First-principles data

1. TiTaCo (space group No. 69): r²SCAN titanium 3d density of states at the Fermi energy per eV per titanium atom 0.96, tantalum 5d density of states at the Fermi energy per eV per tantalum atom 0.71, cobalt 3d density of states at the Fermi energy per eV per cobalt atom 0.62
2. TiTaN (space group P3m1): r²SCAN titanium 3d density of states at the Fermi energy per eV per titanium atom 0.41, tantalum 5d density of states at the Fermi energy per eV per tantalum atom 0.30, nitrogen 2p density of states at the Fermi energy per eV per nitrogen atom 0.034